HfNi2Si2 [#139] was studied in DFT (PBEsol), where its E_form equals -0.83 eV/atom. ISW [#216] was studied in HSE06 hybrid DFT, where its theoretical energy band gap equals 1.90 eV. orthorhombic CrLuO3 was studied in r2SCAN+U and HSE06, where its ε∞ equals 4.61, its ionic dielectric constant equals 11.0, its refractive index equals 2.15, its optical birefringence equals 0.040, its R (below Eg) equals 0.133 and its electronic contribution to the polarizability equals 6.94 Å³ per formula unit. Fm-3m CoSi2(111)/R3m Sb2TeSe2(0001) was studied in r2SCAN+rVV10 (remark: this method failed a lab check: work of separation), where its work of separation equals 0.425 J/m^2.